Computed values

At the r2SCAN shifted to the HSE06 gap level, trigonal NaLiTa2S4 (P-3m1) shows a n(E ⊥ c) at 589 nm of 5.19 and a refractive index along the c axis at 589 nm of 2.94.

According to DFT (LDA), monoclinic HfPtSe2Te2 (Pm) has a volume of 23.7 Å³/atom.

According to HSE06 + spin-orbit coupling, free holes in rhombohedral Bi2GeS4 (R-3m) has a maximum power factor per unit relaxation time (PF/τ) at 300 K of 33 ×10¹⁰ W/(m K² s), a maximum power factor per unit relaxation time (PF/τ) at 600 K of 72 ×10¹⁰ W/(m K² s) and a maximum power factor per unit relaxation time (PF/τ) at 900 K of 86 ×10¹⁰ W/(m K² s).

At the DFT-PBEsol level, cubic MgRuIrGa (F-43m) shows a min. optical phonon freq. at Γ (imag. as negative) of 131.4 cm-1, an EPC constant λ of 0.476 and an electron mean free path at 300 K of 5.348 nm.

According to PBEsol+DMFT, a W substitutional on Zr (W_Zr) in cubic ZrMn4In (F-43m) (1 in every 4 substituted) has a largest screened d-shell local moment in the paramagnetic phase of 2.408 Bohr magnetons and a largest unscreened (instantaneous) d-shell local moment of 2.970 Bohr magnetons.

According to r2SCAN + spin-orbit coupling, electron transport in defect chalcopyrite ZnAl2Te4 has a Seebeck coefficient at 900 K and a carrier concentration of 1e+18 cm⁻³ of -637 uV/K, a Seebeck coefficient at 900 K and a carrier concentration of 1e+19 cm⁻³ of -441 uV/K, a Seebeck coefficient at 900 K and a carrier concentration of 1e+20 cm⁻³ of -259 uV/K and a Seebeck coefficient at 900 K and a carrier concentration of 1e+21 cm⁻³ of -119 uV/K.

According to r2SCAN + spin-orbit coupling, CaBiO2I (Cmcm) has a VB spin splitting of 0.00 meV, a valence-band spin-splitting constant of 0.00 eV Å, a conduction-band spin splitting Δ_c of 0.00 meV and a linear spin-splitting coefficient of the conduction band of 0.00 eV Å.

According to r2SCAN+rVV10, orthorhombic BaSrMgSbAs (Cmc2_1) has a Ba RMS displacement per axis at 0 K of 0.040 angstrom, a Sr RMS displacement per axis at 0 K of 0.047 angstrom, a Mg RMS displacement per axis at 0 K of 0.061 angstrom, a Sb RMS displacement per axis at 0 K of 0.040 angstrom and an As RMS displacement per axis at 0 K of 0.046 angstrom.

At the DFT (r2SCAN) level, hexagonal Zr3O (P6_322) shows a K_0 of 141 GPa.

At the DFT (r2SCAN) level, hexagonal LaPd4Cu (P-6m2) shows a real dielectric function ε_1(633 nm) of -1.3 and an imaginary part of the dielectric constant at a wavelength of 633 nm of 26.

According to r2SCAN+U, NpO(PO4) (Pnma) has a calculated energy gap of 1.84 eV.

According to DFT (r2SCAN), monoclinic K2AuOH (P2_1/m) has an energy above the hull (EAH) of 30 meV atom⁻¹, a cohesive energy E_c of 3.03 eV/atom, a crystal density of 4.19 g/cm3 and a formation energy E_f calculated with spin–orbit coupling (SOC) of -0.942 eV/atom.

At the DFT (r2SCAN) level, hexagonal BaZnSi (P6_3/mmc) shows an unsigned quadrupole coupling constant (QCC) of Zn of 33.6 MHz, a Zn NQR frequency ν_NQR (highest line) of 10.1 MHz, an EFG V_zz (Si) of -1.18 ×10²¹ V/m² and an EFG asymmetry parameter η at the Si site of 0.00.

At the DFT (r2SCAN) level, orthorhombic InAlBSb3 (Imm2) shows a DOS within ~0.4 eV of E_F of 0.074 states/eV per atom, a G_H of 32.93 GPa, an isotropic Young's modulus in the Voigt–Reuss–Hill (VRH) scheme of 83.41 GPa, a ν_VRH of 0.266, a polycrystalline longitudinal sound velocity of 4.428 km s⁻¹ and a transverse elastic wave velocity in the polycrystal of 2.499 km s⁻¹.

According to DFT (r2SCAN), trigonal CaHfTeO6 (P312) has a K_0 of 105 GPa.

According to DSH, monoclinic Sr2P2O7 (C2/m) has a calculated energy gap of 9.28 eV.

According to DFT (r2SCAN), monoclinic TiTa2O6 (C2/m) has an E_form of -3.03 eV/atom.

According to DFT (r2SCAN), tetragonal Tl2BaPaF8 (I-4m2) has an energy above the hull (EAH) of 42 meV atom⁻¹, a cohesive energy E_c of 5.05 eV/atom, a crystal density of 6.73 g/cm3 and a formation energy E_f calculated with spin–orbit coupling (SOC) of -3.368 eV/atom.

At the DFT (r2SCAN) level, HfMnAs2 (P-3m1) shows a DOS at the Fermi level of 0.27 per eV per atom.

At the PBEsol+DMFT level, rhombohedral Cr3MnSe8 (R-3m) (-4.5% biaxial strain parallel to (0001)) shows a largest screened d-shell local moment in the paramagnetic phase of 2.885 Bohr magnetons and a largest unscreened (instantaneous) d-shell local moment of 3.178 Bohr magnetons.

According to hybrid DFT (HSE06), the (001) surface of BaZnP2O7 (P-1) (ending in BaO over 2 O, from the bulk band edges) has a surface ionization energy of 7.05 eV.

At the DFT (r2SCAN) level, MgPdPt3 (P21/m) shows a DOS at the Fermi level of 0.83 per eV per atom.

At the DFT (r2SCAN) level, orthorhombic SiO2 (C222) shows a refractive index for polarisation parallel to the a-axis of 1.396, an index of refraction for b-polarized light of 1.384 and a refractive index for light polarized along the c axis of 1.408. In experiments on SiO2 (quartz, P3121), the refractive index is 1.46 (single crystal, at 4300 nm, in the basal plane). In experiments on SiO2 (α, P3121), the refractive index is 1.544 (along c, n_infinity, electronic long-wavelength limit).

At the DFT (r2SCAN) level, the (11-2) monoclinic Y5Ge2O12 surface (C2/m) (O termination above GeO4, O and 5 Y) shows a directionally averaged tensile surface stress of 1.8 N/m.

According to r2SCAN with HSE06 band edges, a K vacancy (V_K) in monoclinic K4B10O15(OH)4 (C2/c) (8f site at (0.22, 0.39, 0.35)) (remark: further charges may be stable) has a spectral width of the emission at T = 300 K (e⁻ capture, initial q = 0) of 1.29 eV.

According to PET-MAD-S 1.6 (machine-learned potential), rhombohedral Ti3Cu3S8 (R-3m) has a volume of 17.7 Å³/atom.

According to WC, cubic Lu4NO3 (Pm-3m) has a DOS within ~0.4 eV of E_F of 0.311 states/eV per atom.

According to r2SCAN+U, rhombohedral Ba4TiRe2O12 (R-3m) has a volume of 13.7 Å³/atom.

According to DFT (LDA), trigonal In3B3As4Sb2 (P3m1) has a DOS within ~0.4 eV of E_F of 0.185 states/eV per atom.

According to r2SCAN+D3(BJ), monoclinic ScOI (C2/m) has a volume of 22.3 Å³/atom.

At the hybrid DFT (HSE06) level, rhombohedral Na2Cd3Cl8 (R-3m) shows a calculated energy gap of 5.09 eV.

According to DFT (r2SCAN), monoclinic Ba3PdAg3 (C2/m) has a DOS at the Fermi level of 0.60 per eV per atom.